DFT results

| compound | theory | electron barrier [eV] |
|---|---|---|
| Pt(001)/BaWO4(001) (scheelite type) stack | r2SCAN+rVV10 with HSE06 band edges | 2.67 |